Q: What does r2SCAN with HSE06 band edges give for Ge-site N (NGe) in Ge7Si25 [P1] (at (0.87, 0.37, 0.75), Wyckoff 1a) (remark: further charges may be stable)?
A: The number of unpaired electrons (q = 0) is 1 and the number of unpaired electrons (q = -1) is 0.00.

Task: estimate the r2SCAN+rVV10 result for C12H12NO2P [P21].
Answer: mean Bader basin volume V_Bader of C 12.0 Å³, mean Bader basin volume V_Bader of H 5.9 Å³, mean Bader basin volume V_Bader of P 4.5 Å³, mean Bader basin volume V_Bader of O 16.6 Å³ and mean Bader basin volume V_Bader of N 13.7 Å³

Q: What does r2SCAN + spin-orbit coupling give for Hg3O2Cl2 [P21/c] (remark: The undoped crystal's own electrons and holes change the coefficient by 10 μV/K or more up to 10¹⁹ per cm³ at 600 K and up to 10²⁰ at 900 K, and the second set's often at heavier doping and lower temperature too. Those values, of which some even have their sign reversed, hang on the gap, and on giving electrons and holes the same relaxation time. r2SCAN usually makes a gap too narrow. HSE06 gives these bands a gap of 1.29 eV)?
A: The Seebeck coefficient along the maximum-conductivity direction at zero doping and T = 300 K is -772 uV/K, the Seebeck coefficient along the maximum-conductivity direction at zero doping and T = 600 K is -405 uV/K, the Seebeck coefficient along the maximum-conductivity direction at zero doping and T = 900 K is -283 uV/K, the undoped Seebeck coefficient along the second-best conducting direction at 300 K is -635 uV/K, the undoped Seebeck coefficient along the second-best conducting direction at 600 K is -338 uV/K and the undoped Seebeck coefficient along the second-best conducting direction at 900 K is -241 uV/K.

Task: estimate the DFT-LDA result for CoPtSi [F-43m].
Answer: cell volume per atom 13.2 Å³ per atom

Q: What does r²SCAN give for CuSr2O2Br2 [I4/mmm]?
A: The Néel temperature is 196 K, the magnetic transition temperature from mean-field theory (MFT) is 399 K, the Weiss constant θ is -269 K, the magnon band width is 461 meV and the spin-wave velocity vsw (maximum) is 150 km/s.

Task: estimate the r2SCAN+rVV10 result for KDyMgCl6 [P-31c].
Answer: CBM effective mass 2.80 m₀

Q: What does r2SCAN+rVV10 give for HfTi2S6 [P-31m] (at 300 K)?
A: The median mean free path of heat-carrying phonons is 92 nm, the median velocity of the phonons responsible for heat conduction is 3.0 km/s and the median phonon lifetime (heat-carrying modes) is 30 ps.

Task: estimate the HSE result for L21 InPd2Gd.
Answer: density of states within about 0.2 eV of the Fermi energy 0.469 states/eV per atom, spin polarization ratio near the Fermi energy -6.89 % and maximum local spin moment 7.117 μ_B

Task: estimate the r2SCAN+U+rVV10 result for CaTiB2O6 [R-3].
Answer: bulk modulus B0 137 GPa

Q: What does r2SCAN+rVV10, from the Fermi surface give for BiNF [R3m]?
A: The ⟨ωp⟩ is 1.81 eV.

Q: What does r²SCAN give for orthorhombic InAgS2?
A: The Fröhlich binding energy for holes is 33 meV and the electron Fröhlich polaron binding energy is 13 meV.

Task: estimate the r2SCAN+rVV10 result for Cs2KSb2 [C2/c].
Answer: computed band gap 0.00 eV